Simulation summary

With DFT (r2SCAN), we obtain for La5LuAs6 (space group C2/m) an average nearest-neighbor distance at the 6-coordinate Lu site of 2.970 angstrom.